DFT results

1. Pd$_{4}$CuH$_{2}$ (space group Immm): r2SCAN net moment 0.00 μB/atom
2. Mn2Pd5Si (space group Pbam): r2SCAN net moment 0.00 μB/atom
3. CrPuO$_{3}$ (space group Pnma): r²SCAN+U net moment 0.00 μB/atom
4. CoIr (space group P2/m): r2SCAN net moment 0.00 μB/atom
5. TaCrB$_{3}$ (space group Cmcm): r2SCAN net moment 0.00 μB/atom
6. UZrS$_{4}$ (space group C2/m): r²SCAN+rVV10 net moment 0.33 μB/atom
7. MgV$_{3}$I$_{8}$ (space group C2/m): r²SCAN+U+rVV10 net moment 0.00 μB/atom
8. TlScS2 (space group P63/mmc): r²SCAN+rVV10 net moment 0.00 μB/atom
9. CsGe$_{2}$Br$_{5}$ (space group P1): HSEsol net moment 0.00 μB/atom
10. FeCo2Ni (space group Fm-3m): r2SCAN net moment 1.78 μB/atom
11. CsLiPaS$_{3}$ (space group Cmcm): r²SCAN+rVV10 net moment 0.00 μB/atom
12. SrLa$_{2}$ZnO$_{5}$ (space group Pna2$_{1}$): r2SCAN net moment 0.00 μB/atom